Calculated properties

| Crystal | Symmetry | Case | Functional | Result |
|---|---|---|---|---|
| V2P3O10 | P2_1/m | - | r2SCAN+U | mean local plus induced spin moment per V atom 2.5 μB |
| TlGaAl2As4 | I-42m | wavelength: 630, thickness: 600, diameter: 10, bias: 0.5, gap: HSE06, bands: semilocal | AMSET (on r2SCAN's bands) | μe in the photodiode 1462.0 cm²/Vs; photodiode hole mobility μh 235.1 cm²/Vs |
| Fe2RhGa | F-43m | - | r²SCAN | volumetric mass density 9.25 g/cc |
| Ti5MoCo4 | P4/mmm | ε_biax = +0.75% in the (110) plane | MACE-MPA-0 (machine-learned potential) | ΔE vs. the undeformed cell 0.934 meV atom⁻¹; average in-plane normal stress (+ tensile, − compressive) 1.429 GPa |